Calculated properties

DFT-HSE06 run on ScRuNiAl (F-43m) finished: lowest optical phonon at the zone centre (negative if imaginary) = 205.4 cm⁻¹
DFT-r2SCAN run on MgHgS2 (R-3m) finished: lowest optical phonon at the zone centre (negative if imaginary) = 83.77 cm⁻¹, mean electronic relative permittivity = 5.361, long-wavelength refractive index (mean over directions) = 2.315, birefringence (extraordinary less ordinary index) = 0.819
DFT-r2SCAN run on AlGa3GeO8 (Cm) finished: lowest optical phonon at the zone centre (negative if imaginary) = 113.7 cm⁻¹, mean electronic relative permittivity = 3.466, long-wavelength refractive index (mean over directions) = 1.862
PET-OMAD-S (machine-learned potential) run on PdCuSn2 (Fm-3m) finished: lowest optical phonon at the zone centre (negative if imaginary) = 46.71 cm⁻¹
DFT-PBEsol run on Sn4SSeTe2 (R-3m) finished: lowest optical phonon at the zone centre (negative if imaginary) = 18.78 cm⁻¹
GAM run on TaNbAs4 (Cm), +3% uniaxial strain along [001] finished: lowest optical phonon at the zone centre (negative if imaginary) = 109.0 cm⁻¹
DFT (LDA) run on IrPTe (P213) finished: lowest optical phonon at the zone centre (negative if imaginary) = 109.5 cm⁻¹
DFT-r2SCAN run on rutile stannic oxide (P42/mnm), -3.6% biaxial strain in the (100) plane, other dimensions held finished: lowest optical phonon at the zone centre (negative if imaginary) = 120.5 cm⁻¹
r2SCAN+D3(BJ) run on KNaYScS4 (P2/m) finished: lowest optical phonon at the zone centre (negative if imaginary) = 97.37 cm⁻¹, mean electronic relative permittivity = 4.949, long-wavelength refractive index (mean over directions) = 2.224
MACE-MPA-0 (machine-learned potential) run on Mg2Cd3S4Te (R3m), on the lattice of Mg2Zn3S4Te finished: lowest optical phonon at the zone centre (negative if imaginary) = -26.52 cm⁻¹
DFT-r2SCAN run on Mg2Y2Cu2As3P (Cm) finished: lowest optical phonon at the zone centre (negative if imaginary) = 54.64 cm⁻¹
Stillinger-Weber (force field) run on Cd2HgSeTe2 (Cm), +2.25% shear strain between [001] and [010] finished: lowest optical phonon at the zone centre (negative if imaginary) = 55.89 cm⁻¹
HSE06+D3 run on TeAsCl (P63mc), -1.2% uniaxial strain along [1-100] finished: lowest optical phonon at the zone centre (negative if imaginary) = 20.13 cm⁻¹
SevenNet-0 (machine-learned potential) run on Ba2CdO3 (Immm) finished: lowest optical phonon at the zone centre (negative if imaginary) = -116.4 cm⁻¹
DFT-PBEsol run on CoIn4 (Pm-3m) finished: lowest optical phonon at the zone centre (negative if imaginary) = 35.74 cm⁻¹, electron-phonon coupling constant λ = 0.585, electrons' mean free path at 300 K = 5.258 nm
MACE-MPA-0 (machine-learned potential) run on ZrCdIn2 (P4/mmm) finished: lowest optical phonon at the zone centre (negative if imaginary) = 97.31 cm⁻¹
SevenNet-0 (machine-learned potential) run on Ti2ZnAl (P4/mmm) finished: lowest optical phonon at the zone centre (negative if imaginary) = 137.2 cm⁻¹
DFT-r2SCAN run on Ga2AlB3N2As4 (Cm) finished: lowest optical phonon at the zone centre (negative if imaginary) = 72.13 cm⁻¹
SevenNet-l3i5 (machine-learned potential) run on Au2Ga2Te3Se (C2) finished: lowest optical phonon at the zone centre (negative if imaginary) = 14.10 cm⁻¹
rVV10 run on In4Se3S (R3m), +1% uniaxial strain along [11-20] finished: lowest optical phonon at the zone centre (negative if imaginary) = 19.34 cm⁻¹
DFT-PBEsol run on AlInTeS5 (P1), on the lattice of InGaTeS5 finished: lowest optical phonon at the zone centre (negative if imaginary) = 45.57 cm⁻¹
PET-OMat-S (machine-learned potential) run on Cs2Zn2AsSb (P-6m2) finished: lowest optical phonon at the zone centre (negative if imaginary) = 35.33 cm⁻¹
DFT (LDA) run on MoNi (P4/mmm) finished: lowest optical phonon at the zone centre (negative if imaginary) = 185.5 cm⁻¹
HISS run on Pt2CoAl3 (P4/mmm) finished: lowest optical phonon at the zone centre (negative if imaginary) = 53.65 cm⁻¹
GFN1-xTB (tight binding) run on Sn2Ge7Si3 (P3m1) finished: lowest optical phonon at the zone centre (negative if imaginary) = 25.19 cm⁻¹
PET-OMAD-S (machine-learned potential) run on Sn5Se3Te2 (C2/m) finished: lowest optical phonon at the zone centre (negative if imaginary) = 18.38 cm⁻¹
DFT-PBEsol run on MgBi2O6 (P-31m) finished: lowest optical phonon at the zone centre (negative if imaginary) = 47.75 cm⁻¹, mean lattice thermal conductivity at 300 K = 6.007 W/(m K), lattice thermal conductivity across the c axis at 300 K = 6.766 W/(m K), lattice thermal conductivity along the c axis at 300 K = 4.488 W/(m K), mean lattice thermal conductivity at 300 K with a single isotope of each element = 6.019 W/(m K)
DFT-r2SCAN run on Ni7Zn (Fm-3m) finished: lowest optical phonon at the zone centre (negative if imaginary) = 137.3 cm⁻¹
DFT-r2SCAN run on pyrite-type SiN2, +1.5% uniaxial strain along [110] finished: lowest optical phonon at the zone centre (negative if imaginary) = 411.4 cm⁻¹, mean electronic relative permittivity = 5.240, long-wavelength refractive index (mean over directions) = 2.289
DFT-PBEsol run on germanium(IV) sulfide (GeS2) (I-42d), +1.2% uniaxial strain along [110] finished: lowest optical phonon at the zone centre (negative if imaginary) = 87.70 cm⁻¹
PET-MAD-S 1.6 (machine-learned potential) run on NiSn (P63/mmc) finished: lowest optical phonon at the zone centre (negative if imaginary) = 135.0 cm⁻¹
r2SCAN+rVV10 run on Ge2As2Te5 (P-3m1), -0.75% uniaxial strain along [11-20] finished: lowest optical phonon at the zone centre (negative if imaginary) = -75.27 cm⁻¹